DFT results

ThP2 (Pnma) was studied in r2SCAN, where its solar absorptivity of the opaque material equals 54 %, its T_lum (film thickness 10 nm) equals 20 %, its spectral width of the hyperbolic regime equals 0.00 eV and its ⟨ε2^inter⟩ (800–2500 nm) equals 11.
P1 Pt1 Sr1 (No. 187) was studied in r2SCAN, where its solar absorptivity of the opaque material equals 47 %, its spectral width of the hyperbolic regime equals 0.93 eV and its ⟨ε2^inter⟩ (800–2500 nm) equals 8.9.